First-principles data

| Compound | Symmetry | Case | Theory | Remark | Result |
|---|---|---|---|---|---|
| InWO$_{4}$ | Cmmm | - | r2SCAN+U | - | net magnetic moment 0.17 μB/atom |
| RbCeRuH$_{6}$ | F-43m | - | DFT-HSE06 | - | theoretical band gap 3.19 eV |
| Ca$_{2}$Pd$_{3}$Sb$_{2}$ | C2/m | - | DFT-r2SCAN | - | resistivity times mean free path along worst axis 42.4 ×10⁻¹⁶ Ω m² |
| FrSbO(OH)$_{4}$ | P-1 | - | DFT-r2SCAN | - | volume 13.0 Å³/atom |
| Ti5Ru4Rh | P4/mmm | - | DFT-r2SCAN | - | bulk modulus 226 GPa |
| ZnTlF$_{6}$ | P-1 | - | r2SCAN+D3(BJ) | without LO-TO splitting | highest zone-center phonon frequency 497 cm-1 |
| Pt$_{5}$B$_{2}$ | C2/c | - | DFT-r2SCAN | metallic, and in good metals electrons carry most of the heat | bulk over shear modulus 7.09; longitudinal sound speed 4.03 km/s; transverse sound speed 1.39 km/s; mean sound speed 1.58 km/s; Debye temperature 198 K; minimum lattice thermal conductivity 0.67 W/(m K) |
| Hg$_{3}$HfSe$_{2}$Cl$_{6}$ | P2$_{1}$/c | - | r2SCAN+rVV10 | - | nearest neighbours (Hf–Cl) 2.45 Å; nearest neighbours (Hg–Se) 2.51 Å |
| bilayer with MoTeS on top of HfSeS | - | - | r2SCAN+rVV10 | - | binding energy 15.47 meV/Å²; spacing 3.334 Å; interface dipole 0.028 eV |
| Rb$_{3}$HoSc$_{2}$S$_{6}$ | C2/m | - | r2SCAN+rVV10 | - | mean Bader charge (Rb) 0.79 e; mean Bader charge (Ho) 1.96 e; mean Bader charge (Sc) 1.90 e; mean Bader charge (S) -1.36 e |
| C$_{12}$H$_{9}$FOS$_{2}$ | P2$_{1}$ | - | r2SCAN+rVV10 | - | field gradient Vzz (O) -16.5 ×10²¹ V/m²; field gradient's asymmetry (O) 0.05; quadrupole coupling size (O) 10.2 MHz; highest NQR line (O) 3.07 MHz; field gradient Vzz (F) 27.0 ×10²¹ V/m²; field gradient's asymmetry (F) 0.21 |
| Tb$_{11}$Ni$_{4}$In$_{9}$ | Cmmm | - | DFT-r2SCAN | - | states at the Fermi level per eV per atom of its element (Tb 5d) 0.65; states at the Fermi level per eV per atom of its element (Ni 3d) 0.26; states at the Fermi level per eV per atom of its element (In 5s) 0.033; states at the Fermi level per eV per atom of its element (In 5p) 0.28 |
| thiospinel CuCo$_{2}$S$_{4}$ | - | (1 0 0)-oriented surface, terminated by half a layer of Cu over 2 S | DFT-r2SCAN | - | outer atoms move out from slab middle (Cu) -0.58 Å |
| Ta2VSe6 | C2/m | - | r2SCAN+rVV10 | - | density 7.14 g/cm³ |
| CsRb$_{5}$Br$_{6}$ | C2/m | - | r2SCAN+rVV10 | - | energy above hull 13 meV/atom; cohesive energy 3.14 eV/atom; density 3.49 g/cm³ |
| Cs$_{3}$NaCa$_{2}$F$_{9}$ | P-3m1 | - | DFT-HSE06 | - | sizes of the largest moments within atomic spheres (F) 0.17 μB |
| Ni$_{7}$Ge | Fm-3m | aluminum-on-germanium substitution (Al$_\text{Ge}$), 1 in every 4 substituted | DFT-r2SCAN | doubtful: two programs disagree under PBEsol | net spin moment of the cell 14.9 μB |
| Mg$_{3}$SeS$_{2}$ | Immm | sulfur vacancy (V$_\text{S}$) | r2SCAN with HSE06 band edges | further charges may be stable | zero phonon line (hole capture at charge +1) 1.89 eV; mean phonon energy (hole capture at charge +1) 36 meV; emission peak if radiative (hole capture at charge +1) 1.13 eV |
| CrCl$_{2}$ | P2$_{1}$/c | - | r2SCAN+U | - | electron density of states mass 8.5 m_e; effective density of conduction states at 300 K 6.2e+20 per cm³; distance to the next conduction band of its spin 0.00 eV; hole mass 5.4 m_e; hole density of states mass 6.4 m_e; effective density of valence states at 300 K 4.1e+20 per cm³ |
| Sr$_{3}$Zn$_{2}$Al | Pnma | - | DFT-r2SCAN | - | field gradient Vzz (Al) -1.67 ×10²¹ V/m²; field gradient's asymmetry (Al) 0.48; quadrupole coupling size (Al) 5.91 MHz; highest NQR line (Al) 1.70 MHz |
| LiYS2 | I41/amd | - | MACE-MPA-0+D3(BJ) (machine-learned potential) | - | formation energy -2.00 eV/atom |
| Ti3Mn2RuSi3 | Amm2 | - | DFT-r2SCAN | - | cohesive energy 5.25 eV/atom; density 6.13 g/cm³ |
| layered LiRhO$_{2}$ | - | - | r2SCAN + spin-orbit coupling | - | undoped Seebeck coefficient (900 K) -735 μV/K |
| Ta$_{6}$MoIr | I4/mmm | (0 0 1)-oriented surface, terminated by MoIr over 2 Ta and, on the other side, terminated by 2 Ta over 2 Ta and 2 Ta | DFT-r2SCAN | - | mean surface energy 3.37 J/m²; mean tensile surface stress averaged over directions 1.0 N/m |
| Zr$_{3}$TiN | C2/m | (0 1 0)-oriented surface, terminated by Zr over Zr and, on the other side, terminated by ZrTiN over Zr | DFT-r2SCAN | - | mean surface energy 1.70 J/m²; mean tensile surface stress averaged over directions 1.5 N/m |
| FeRh$_{6}$Ga$_{5}$ | Cmmm | - | DFT-r2SCAN | - | states at the Fermi level per eV per atom of its element (Fe 3d) 0.88; states at the Fermi level per eV per atom of its element (Rh 4d) 0.34; states at the Fermi level per eV per atom of its element (Ga 4s) 0.010; states at the Fermi level per eV per atom of its element (Ga 4p) 0.11 |
| Ba$_{3}$Pt$_{7}$In$_{2}$ | R-3m | - | DFT-r2SCAN | - | electrons per atom (filled shells, Ba 5p) 5.9; band centre from the Fermi level (filled shells, Ba 5p) -13.53 eV; electrons per atom (filled shells, Pt 5d) 9.2; band centre from the Fermi level (filled shells, Pt 5d) -2.99 eV; electrons per atom (filled shells, In 5s) 1.2; band centre from the Fermi level (filled shells, In 5s) -6.34 eV |
| TmMn$_{6}$Ge$_{6}$ | P6/mmm | - | DFT-r2SCAN | - | states at the Fermi level per eV per atom of its element (Tm 5d) 0.23; states at the Fermi level per eV per atom of its element (Mn 3d) 0.36; states at the Fermi level per eV per atom of its element (Ge 4s) 0.007; states at the Fermi level per eV per atom of its element (Ge 4p) 0.093 |
| NbPd5 | Cmmm | - | DFT-r2SCAN | - | nearest neighbours (Nb–Pd) 2.72 Å; nearest neighbours (Pd–Pd) 2.72 Å |
| KCr5S8 | C2/m | - | DFT-r2SCAN | - | mean Bader basin volume (K) 21.4 Å³; mean Bader basin volume (Cr) 9.5 Å³; mean Bader basin volume (S) 23.8 Å³ |
| YbNi$_{2}$Ge$_{2}$ | I4/mmm | - | DFT-r2SCAN | - | wavelength (dip in reflectance) 490 nm; reflectance (dip in reflectance) 35 % |
| LiAlSi | F-43m | - | DFT-PBEsol | - | longitudinal speed of sound in a polycrystal 8.325 km/s; transverse speed of sound in a polycrystal 5.234 km/s; elastic Debye temperature 665.6 K |